First-principles data

NiGeS (R3) / r2SCAN, of the electrons alone, at long wavelengths / n: 5.112 / birefringence δ: 0.145
tetragonal KAlO2 (potassium aluminate) (I-42d) / r2SCAN, of the electrons alone, at long wavelengths / n: 1.606 / birefringence δ: 0.006; vs measured: KAlO2 (cubic, Fd-3m): refractive index = 1.603 (single crystal, at 589 nm)
monoclinic Li4Sr3Si2N6 (C2/m) / r2SCAN, of the electrons alone, at long wavelengths / n: 2.166 / birefringence δ: 0.099
2H-CuScO2 (P63/mmc) / r2SCAN, of the electrons alone, at long wavelengths / n: 2.346 / birefringence δ: 0.189
monoclinic Mg2NbN3 (Cm) / r2SCAN, of the electrons alone, at long wavelengths / n: 2.743 / birefringence δ: 0.477
monoclinic Li2ZrS3 (C2/c) / r2SCAN, of the electrons alone, at long wavelengths / n: 2.660 / birefringence δ: 0.289
tetragonal ZrGeO4 (zirconium germanate) (I41md) / r2SCAN, of the electrons alone, at long wavelengths / n: 2.134 / birefringence δ: 0.091
tetragonal LiScO2 (lithium scandate) (I41/amd) / r2SCAN, of the electrons alone, at long wavelengths / n: 1.985 / birefringence δ: 0.012